First-principles data

With r2SCAN, we obtain for BaSrIr2N2 (P-4m2, tetragonal) a rigidity modulus of 53.0 GPa, an elastic modulus of 138 GPa, a Poisson ratio (ν) of 0.30, a ρ of 8.99 g/cm3, a K of 105 GPa and a universal anisotropy index (5G_V/G_R + K_V/K_R − 6) of 3.2.
Calculations on V2Fe2Co (Cmcm, orthorhombic) with r2SCAN yield a saturation magnetic polarisation J_s of 0.85 T and an electron spin polarisation at ε_F of 32 %.
Calculations on a P-on-Se antisite (P_{Se}) in CuAl3P2Se2 (P-4m2, tetragonal) with r2SCAN with HSE06 band edges yield an E(-/0) - E_VBM of 0.43 eV and an E_CBM - E(-/0) of 1.48 eV.
With r2SCAN+rVV10, we obtain for C20H12N6O2 (P21/c, monoclinic) a n(N 2p) per atom summed over filled states of 3.4 and a N 2p-band center vs. VBM (occupied states) of -3.58 eV.
Calculations on the (010) surface plane of VCo5 (Cmmm, orthorhombic) (film 10.5 angstroms in thickness) with PBEsol+SOC (remark: doubtful) yield a net magnetic moment μ of 0.8 μB/atom.
With r2SCAN+rVV10, we obtain for SrCaAs2 (P-62m, hexagonal) a n(As 4s) per atom summed over filled states of 1.7, a DOS-weighted average of E − E_F over occupied As 4s states of -10.24 eV, a n(As 4p) per atom summed over filled states of 4.4 and a DOS-weighted average of E − E_F over occupied As 4p states of -2.15 eV.
With r2SCAN, we obtain for Sc4IrPd2Zn (R-3m) a B_0 of 119 GPa.
With PET-OMat-S (machine-learned potential), we obtain for In3ScO6 (R-3) a mean atomic volume of 13 Å³/atom.
With r2SCAN, we obtain for Sc3Ni2Ga3 (P-62m, hexagonal) a Ni quadrupolar coupling constant C_Q (absolute value) of 24.3 MHz, a highest nuclear quadrupole resonance frequency of nickel of 12.1 MHz, a gallium electric field gradient (V_zz) of -7.18 ×10²¹ V/m², a quadrupole asymmetry parameter for gallium of 0.45, a Ga quadrupolar coupling constant C_Q (absolute value) of 29.7 MHz and a highest nuclear quadrupole resonance frequency of gallium of 15.3 MHz.
With r2SCAN with HSE06 band edges, we obtain for Al-site Mg (Mg_{Al}) in ferroelectric barium aluminate (2b position, (x, y, z) = (1/3, 2/3, 0.8), growth chemical potentials giving the defect its lowest E_form) a defect formation energy E^f for a mid-gap Fermi level of 0.49 eV.
Calculations on K2Ba2SCl4 (P21/c, monoclinic) with r2SCAN yield a calculated band gap E_g of 3.5 eV.
With r2SCAN, we obtain for Zr5Ti5Ge6 (Amm2, orthorhombic) an elastic tensor component C44 of 76.8 GPa, an elastic tensor component C55 of 78.8 GPa and an elastic tensor component C66 of 77.0 GPa.
With HSE06, we obtain for the C-H pair (C_{B}–H_{i}) in boron nitride (F-43m, cubic) a net spin moment at charge +2 of 0 μB, a net spin moment at charge +1 of 1 μB, a net spin moment at charge 0 of 0 μB and a net spin moment at charge -2 of 0 μB.
Measurements on CaSiO3 (C2/c) find a static permittivity of 6.82 (α, ceramic, microwave frequency). With r2SCAN, we obtain for two-layer pseudowollastonite (calcium metasilicate) (C2/c, monoclinic) a static dielectric constant of 9.
Calculations on the a-Ti0.6Ca0.4O1.6/4H-SiC interface with dielectric-dependent PBE0 (remark: a learned potential made the glass) yield a calculated insulator band gap of 5.488 eV.
With r2SCAN, we obtain for Sr2Au4Ge3Si (P-4m2, tetragonal) an Im ε_inter at ħω = 3 eV of 11 and an Im ε_inter at ħω = 5 eV of 7.1.
Calculations on AgGa4Se7 (Pmn21, orthorhombic) with HSE06 yield a size of the largest magnetic moment inside any selenium atomic sphere of 0.23 μB.
With r2SCAN+rVV10, we obtain for Fm-3m Pt(110) on P6322 Ni3N(0001) a work of separation of 4.11 J/m², a shortest nearest-neighbour distance across the interface of 2.35 Å and a Φ(Pt) − Φ(Ni3N) of 0.119 eV.
Calculations on CuCd2GaTe4 (I-42m, tetragonal) with r2SCAN+rVV10 yield an E_hull of 24 meV/atom, a cohesive energy per atom of 2.87 eV atom⁻¹, a ρ of 5.90 g/cm3 and a formation energy per atom including spin-orbit coupling of -0.386 eV atom⁻¹.
With r2SCAN+rVV10, we obtain for P42/mnm MoO2(001) on P2/c ScTaO4(010) (remark: this method failed a lab check: work of separation) a work of separation of 2.75 J/m².
Calculations on Y3PdSn3Ge2 (P-62m, hexagonal) with r2SCAN yield a tin electric field gradient (V_zz) of -12.7 ×10²¹ V/m², a quadrupole asymmetry parameter for tin of 0.36, a germanium electric field gradient (V_zz) of -12.1 ×10²¹ V/m², a quadrupole asymmetry parameter for germanium of 0.00, a Ge quadrupolar coupling constant C_Q (absolute value) of 57.2 MHz and a highest nuclear quadrupole resonance frequency of germanium of 9.54 MHz.
With PET-MAD-S 1.6+D3(BJ) (machine-learned potential), we obtain for Ca2PtSe (R-3m, rhombohedral) a lowest optical phonon frequency at Γ (imaginary shown as negative) of 86.33 1/cm.
Calculations on Gd3NbO7 (Cmcm) with r2SCAN yield a formation energy per atom of -3.5 eV atom⁻¹.
With r2SCAN, we obtain for LaYAgGa (F-43m, cubic) a B_0 of 63 GPa.